Computed values

Formula, Space group, System, Theory, Seebeck coefficient at 300 K (doping 1e+18 per cm³) [μV/K], Seebeck coefficient at 300 K (doping 1e+19 per cm³) [μV/K], Seebeck coefficient at 300 K (doping 1e+20 per cm³) [μV/K], Seebeck coefficient at 300 K (doping 1e+21 per cm³) [μV/K]
SmSF, P4/nmm, hole transport, r2SCAN + SOC, 499, 305, 141, 60
Ga2GeS, I-42d, hole transport, HSE06 + SOC, 588, 395, 228, 89